Within DFT (PBEsol), NbTi3Zn8 in No. 156 is found to have a volume of the unit cell (Z = 1) of 173.7 Å³.

Within r2SCAN meta-GGA, antiperovskite AlLa3N in No. 221 is found to have a unit cell volume of 132.7 Å³ and a number of formula units Z of 1.

Within DFT (PBEsol), MoN5Nb4 in No. 166 is found to have a cell volume (hexagonal axes) of 311.3 Å³ and a number of atoms in the cell of 30.

Within DFT (PBEsol), O6PtSnSr2 in No. 225 is found to have a unit-cell volume of 511.7 Å³, a number of atoms in the cell of 40 and a volume per atom of 12.79 Å³.

TiAl3-type Pt3V was studied in MEAM (force field), where its volume of the unit cell (8 atoms) equals 115.9 Å³ and its volume per atom equals 14.49 Å³.

Within DFT (PBEsol), GeLiRh2 in No. 71 is found to have a conventional cell volume (8 atoms) of 99.37 Å³.

Within DFT (PBEsol), AuO2Sr in No. 12 is found to have a unit-cell volume (16 atoms) of 247.3 Å³.

HgSTe4Zn4 in No. 22 was studied in r2SCAN meta-GGA, where its conventional cell volume equals 1113 Å³, its number of formula units Z equals 4 and its volume per atom equals 27.83 Å³.

Hf2N2Ti in No. 12 was studied in r2SCAN meta-GGA, where its conventional cell volume (20 atoms) equals 260.4 Å³.

AlGa3S4Se4Zn2 in No. 16 was studied in MS1, where its volume of the conventional unit cell equals 317.2 Å³ and its number of formula units Z equals 1.

ordered SnSe0.5Te0.5 in No. 166 was studied in DFT (PBE), where its cell volume (hexagonal axes) equals 363.3 Å³ and its number of atoms in the cell equals 12.

Be12Zr in No. 139 was studied in PET-OMAD-S (machine-learned potential), where its volume of the unit cell (26 atoms) equals 232.9 Å³ and its volume per atom equals 8.958 Å³.